Calculated properties

Q: What does r²SCAN+rVV10 give for tetragonal OsCs2OCl5 (I4mm)?
A: The distance to the next valence band of its spin is 0.00 eV.

Task: estimate the r²SCAN with HSE06 band edges result for the F_Se defect in monoclinic Sc4SeS5 (C2/m).
Answer: transition level above valence band (+1/0) 0.97 eV and transition level below conduction band (+1/0) 0.02 eV

Q: What does r2SCAN give for triclinic GaPOS3 (P1)?
A: The energy above hull is 61 meV/atom, the cohesive energy is 3.90 eV/atom and the density is 2.79 g/cm³.

Task: estimate the r2SCAN result for Hf4PtZn (Cmmm).
Answer: density 13.88 g/cm³, mean distance to the nearest neighbour 2.888 Å, lattice constant a 4.524 Å, lattice constant b 11.37 Å, lattice constant c 4.533 Å and mean distance from the Pt site to its 12 nearest neighbours 2.995 Å

Q: What does HISS give for rhombohedral ZnMg4Se5 (R3m)?
A: The bulk modulus is 54 GPa.

Q: What does HSE06 give for tetragonal RhRu2YC (P4/mmm)?
A: The calculated band gap is 0.00 eV.

Q: What does r2SCAN give for rhombohedral Zn3Ni2 (R-3m)?
A: The interband ε2 (3 eV) is 12 and the interband ε2 (5 eV) is 7.0.

Task: estimate the HSE06 result for MgInH5 (Immm).
Answer: energy of formation 0.16 eV/atom

Q: What does r2SCAN give for tetragonal Ni3Ti2Mg (P4/mmm)?
A: The permittivity at 633 nm (ε1) is 4.7 and the permittivity at 633 nm (ε2) is 12.

Q: What does r2SCAN give for orthorhombic Al4AuRuY2 (Amm2) (remark: metallic, and in good metals electrons carry most of the heat)?
A: The bulk over shear modulus is 1.89, the longitudinal sound speed is 5.07 km/s, the transverse sound speed is 2.82 km/s, the mean sound speed is 3.14 km/s, the Debye temperature is 348 K and the minimum lattice thermal conductivity is 0.83 W/(m K).

Task: estimate the r2SCAN result for rhombohedral Al2Ca5 (R-3m).
Answer: density 1.88 g/cm³, energy above competing phases 26 meV/atom, cohesive energy 2.68 eV/atom and states at Fermi level 0.27 per eV per atom

Q: What does r2SCAN give for RhPt6Cu (C2/m)?
A: The states at Fermi level with spin-orbit coupling is 1.27 per eV per atom and the cohesive energy with spin-orbit coupling is 5.06 eV/atom.

Task: estimate the PBE0 result for the (N_O + Si_Zr) complex in m-ZrO2 (remark: N_O–Si_Zr(+5) can rearrange into a lower defect; N_O–Si_Zr(+5) may not be converged; N_O–Si_Zr(+4) has rearranged away from the named sites).
Answer: transition level above valence band (+5/+4) 1.01 eV

Q: What does r2SCAN give for monoclinic BiIn2Ca8 (C2/m)?
A: The net spin moment (with spin-orbit coupling) is 0.39 μB per formula unit.

Task: estimate the r2SCAN result for CoSi2/O-terminated diamond (001).
Answer: interface energy -1.59 J/m²

Task: estimate the HSE06 result for rhombohedral YGd3O6 (R-3).
Answer: calculated band gap 5.52 eV

Q: What does HSE06 give for C3H6N8Na2O4 (P-1)?
A: The calculated band gap is 4.36 eV.

Task: estimate the r²SCAN + SOC result for orthorhombic CuLuBaSe3 (Cmcm).
Answer: valence split off energy 0.23 eV, valence spin splitting 0.00 meV, valence spin splitting coefficient α 0.00 eV Å, conduction spin splitting 0.00 meV and conduction spin splitting coefficient α 0.00 eV Å

Task: estimate the HSE06 result for triclinic Mo2Rb2O7 (P-1).
Answer: calculated least direct gap 4.94 eV and calculated band gap with spin-orbit coupling 4.93 eV

Task: estimate the HSE06 result for Ba6TeSe2S3 (C2/m).
Answer: calculated band gap 2.52 eV

Q: What does PBEsol give for HfTi2Cr2N5 (R3m) (+2.4% biaxial strain in the (0001) plane)?
A: The volume is 9.7 Å³/atom.

Q: What does r2SCAN give for orthorhombic Ga2Cu2Sc3 (Immm)?
A: The resistivity times mean free path along worst axis is 43.4 ×10⁻¹⁶ Ω m² and the spin polarisation of current is 4 %.

Q: What does r2SCAN give for Ni4In3Sn3 (P2/c)?
A: The energy of formation is -0.12 eV/atom.

Task: estimate the HSE06 result for monoclinic BeSi4O9 (C2).
Answer: complexity factor of the electrons in HSE06 1, electron mass in HSE06, in the lightest direction 0.49 mₑ, electron mass in HSE06, in the heaviest direction 0.53 mₑ, least vertical distance from the electrons' band to the next, near its edge, in HSE06 1.46 eV, assured complexity factor of the electrons in HSE06 1 and assured density-of-states mass of the electrons in HSE06 0.51 mₑ

Q: What does r²SCAN + SOC give for Ba2SrSc2O6 (I4/mmm)?
A: The valence spin splitting is 0.00 meV, the valence spin splitting coefficient α is 0.00 eV Å, the conduction spin splitting is 0.00 meV and the conduction spin splitting coefficient α is 0.00 eV Å.

Q: What does r2SCAN give for kesterite ZnCu2GeS4 (for T = 300 K)?
A: The cubic forces at classical thermal displacements percent of harmonic is 20, the four phonon percent of heat carrying phonons scattering is 13 and the tunnelling percent of conductivity is 2.

Task: estimate the band alignment in G0W0 (on r²SCAN's bands) result for a (101)-oriented surface of behierite (TaBO4).
Answer: surface ionisation energy by G0W0 8.51 eV and surface electron affinity by G0W0 at the most stable face 2.83 eV

Q: What does HSE06 with spin-orbit coupling give for orthorhombic PbAg2TeSe2 (Cmc21)?
A: The band gap by HSE06 with spin-orbit coupling is 0.00 eV.

Q: What does PBEsol give for tetragonal ScAgSiSe4 (I-4)?
A: The bulk modulus is 33 GPa.

Q: What does r²SCAN+rVV10 give for triclinic C8H8HoNO9 (P-1)?
A: The electrons per atom (filled shells, N 2p) is 3.7, the band centre from the valence band top (filled shells, N 2p) is -6.45 eV, the electrons per atom (filled shells, H 1s) is 0.5, the band centre from the valence band top (filled shells, H 1s) is -6.55 eV, the electrons per atom (filled shells, Ho 5d) is 1.2 and the band centre from the valence band top (filled shells, Ho 5d) is -4.54 eV.

Q: What does r²SCAN with HSE06 band edges give for La2Ni3/β-Ga2O3 (001) (remark: this method failed its lab check)?
A: The electron barrier is -0.02 eV and the hole barrier is 4.21 eV.

Q: What does PET-OMAD-S (machine-learned potential) give for trigonal Zn3HgSe4 (P3m1)?
A: The elastic constant C44 is 19.51 GPa, the Poisson's ratio (Hill average) is 0.325, the longitudinal speed of sound in a polycrystal is 3.760 km/s, the transverse speed of sound in a polycrystal is 1.916 km/s and the elastic Debye temperature is 221.9 K.